Computed values

formula  symmetry  system  functional  result
SrCrF6  C2/m  -  r2SCAN+U fit to orders, mean field  TC^MFA (total-energy mapping) 8 K
Tl2NiMnO6  #146  transition: Curie  r2SCAN+U fit to orders, mean field  TC^MFA (total-energy mapping) 222 K
Li3FeO4  #121  transition: Curie  r2SCAN+U fit to orders  TC^MFA (total-energy mapping) 90 K; Weiss constant from a fit to ordered spin states 90 K; magnon bandwidth from energy mapping 28 meV; Dsw (energy-mapping method) 69 meV Å²
Zn2Fe3MoO8  #166  transition: Curie  r2SCAN+U fit to orders  TC^MFA (total-energy mapping) 351 K; Weiss constant from a fit to ordered spin states -253 K; magnon bandwidth from energy mapping 95 meV; Dsw (energy-mapping method) 20 meV Å²
CsMnCl4  #148  transition: Curie  r2SCAN+U fit to orders, mean field  TC^MFA (total-energy mapping) 292 K
SrMnTc2O6  R3  transition: Curie  r2SCAN+U fit to orders  TC^MFA (total-energy mapping) 1016 K
potassium chromium trifluoride  #152  transition: Curie  r2SCAN+U fit to orders, mean field  TC^MFA (total-energy mapping) 142 K